Calculations on tetragonal WPd12Sn3 (No. 123) with DFT (r2SCAN) yield an E_above_hull of 43 meV atom⁻¹, a cohesion energy of 4.54 eV/atom, a total density of states (TDOS) at E_F of 0.33 per eV per atom, a γ_bare of 12.5 mJ/(mol K²), a mass density of 11.98 g/cm3 and a ΔH_f (incl. SOC) of -0.349 eV/atom.

With r2SCAN+U, we obtain for orthorhombic BaFe3(PO4)3 (No. 74) a constant-volume heat capacity at 50 K of 46 J/(mol K), a constant-volume heat capacity at 100 K of 133 J/(mol K), a constant-volume heat capacity at 200 K of 253 J/(mol K), a constant-volume heat capacity at 298 K of 321 J/(mol K), a constant-volume heat capacity at 600 K of 416 J/(mol K) and a constant-volume heat capacity at 1000 K of 450 J/(mol K).

Calculations on HfZrMoN3 (P-6m2) with PBEsol+DMFT yield a γ_el of 9.888 mJ/(mol K²).

With DFT (r2SCAN), we obtain for cubic Ni6In2N (No. 225) a frequency of the lowest Γ-point optical mode (negative values denote imaginary frequencies) of 95.45 1/cm, a mean coefficient of linear thermal expansion at room temperature of 11.39 10⁻⁶/K, a Gruneisen gamma at room temperature of 1.893, a C_P(T = 300 K) of 210.06 J/(mol K) and an entropy at 298.15 K of 264.24 J/(mol K).

With DFT (r2SCAN), we obtain for YMn6Ga6 (Imm2) an E_above_hull of 33 meV atom⁻¹, a cohesion energy of 3.43 eV/atom, a total density of states (TDOS) at E_F of 0.49 per eV per atom, a γ_bare of 15.1 mJ/(mol K²) and a mass density of 6.79 g/cm3.

With PBEsol+DMFT, we obtain for CoIrSb2O8 (P-1) a γ_el of 17.90 mJ/(mol K²).

Calculations on K2Sn(NH2)6 (R-3) with DFT (r2SCAN) yield a constant-volume heat capacity at 50 K of 57 J/(mol K), a constant-volume heat capacity at 100 K of 126 J/(mol K), a constant-volume heat capacity at 200 K of 223 J/(mol K), a constant-volume heat capacity at 298 K of 279 J/(mol K), a constant-volume heat capacity at 600 K of 361 J/(mol K) and a constant-volume heat capacity at 1000 K of 412 J/(mol K).

With DFT (r2SCAN), we obtain for tetragonal Sc5Ir4Pt (No. 123) an E_above_hull of 8 meV atom⁻¹, a cohesion energy of 6.58 eV/atom, a total density of states (TDOS) at E_F of 0.29 per eV per atom, a γ_bare of 6.8 mJ/(mol K²), a mass density of 11.75 g/cm3 and a ΔH_f (incl. SOC) of -1.131 eV/atom.

With PBEsol+DMFT, we obtain for AlB2-type CrB2 (P6/mmm) (+2% biaxial strain in the (0001) plane, other dimensions held) a γ_el of 14.832 mJ/(mol K²). When unstrained CrB2 (P6/mmm) is measured, the Sommerfeld coefficient is 13.59 mJ/(mol K²).

With PBEsol+DMFT, we obtain for Be5Ti (P6/mmm) (on the lattice of Be5Zr) a γ_el of 6.876 mJ/(mol K²).

Calculations on monoclinic Y2Si (No. 12) with DFT (r2SCAN) yield an E_above_hull of 100 meV atom⁻¹, a cohesion energy of 4.90 eV/atom, a total density of states (TDOS) at E_F of 0.32 per eV per atom, a γ_bare of 2.25 mJ/(mol K²) and a mass density of 4.42 g/cm3.

Calculations on rhombohedral Y2InC (No. 166) with DFT (r2SCAN) yield an E_above_hull of 85 meV atom⁻¹, a cohesion energy of 5.10 eV/atom, a total density of states (TDOS) at E_F of 0.56 per eV per atom, a γ_bare of 5.32 mJ/(mol K²) and a mass density of 5.53 g/cm3.

Calculations on beta-cristobalite SiO2 (No. 122) with PET-OMAD-S (machine-learned potential) yield a frequency of the lowest Γ-point optical mode (negative values denote imaginary frequencies) of 129.6 1/cm, a mean coefficient of linear thermal expansion at room temperature of 13.19 10⁻⁶/K, a CTE perpendicular to c at room temperature of 18.25 10⁻⁶/K, a linear thermal expansion coefficient parallel to the c axis at room temperature of 3.078 10⁻⁶/K, a Gruneisen gamma at room temperature of 0.496 and a C_P(T = 300 K) of 45.90 J/(mol K). As measured, SiO2 (amorphous) has a linear thermal expansion coefficient of 0.51 10⁻⁶/K (fused quartz tube). As measured, SiO2 (low quartz, P3121) has a linear thermal expansion coefficient of 14 10⁻⁶/K (along c, 273 to 833 K). As measured, SiO2 (quartz, P3121) has a linear thermal expansion coefficient of 14 10⁻⁶/K (in the basal plane, 273 to 373 K) and a Grüneisen parameter of 0.66. As measured, SiO2 (α) has a heat capacity of 44.43 J/(mol K) (298 K).

With DFT (r2SCAN), we obtain for Tl2Pb7 (P-31m) an E_above_hull of 5 meV atom⁻¹, a cohesion energy of 2.66 eV/atom, a total density of states (TDOS) at E_F of 0.45 per eV per atom, a γ_bare of 9.54 mJ/(mol K²), a mass density of 11.08 g/cm3 and a ΔH_f (incl. SOC) of -0.007 eV/atom.

Calculations on orthorhombic LaRhCuAl5 (No. 44) with DFT (r2SCAN) yield an E_above_hull of 10 meV atom⁻¹, a cohesion energy of 4.55 eV/atom, a total density of states (TDOS) at E_F of 0.32 per eV per atom, a γ_bare of 6.00 mJ/(mol K²) and a mass density of 5.10 g/cm3.

Calculations on orthorhombic CoSi (No. 62) with PBEsol+DMFT yield a γ_el of 4.624 mJ/(mol K²). In the lab, CoSi (B20, P213) shows a Sommerfeld coefficient of 1.1 mJ/(mol K²).